{"compound": "Cu2Co3Mn3O16", "space_group": "Cm, monoclinic", "method": "r2SCAN+U", "mean Bader basin volume V_Bader of Cu [Å3]": 7.9, "mean Bader basin volume V_Bader of Co [Å3]": 6.6, "mean Bader basin volume V_Bader of Mn [Å3]": 6.6, "mean Bader basin volume V_Bader of O [Å3]": 11.7}
{"compound": "Gd2Au", "space_group": "Pnma, orthorhombic", "method": "DFT-r2SCAN", "mean Bader basin volume V_Bader of Gd [Å3]": 21.6, "mean Bader basin volume V_Bader of Au [Å3]": 37.9}
{"compound": "TiW", "space_group": "Cmmm, orthorhombic", "method": "DFT-r2SCAN", "mean Bader basin volume V_Bader of Ti [Å3]": 11.0, "mean Bader basin volume V_Bader of W [Å3]": 21.0}
{"compound": "Zn2Ti3O8", "space_group": "R-3m, rhombohedral", "method": "DFT-r2SCAN", "mean Bader basin volume V_Bader of Zn [Å3]": 10.4, "mean Bader basin volume V_Bader of Ti [Å3]": 6.9, "mean Bader basin volume V_Bader of O [Å3]": 12.9}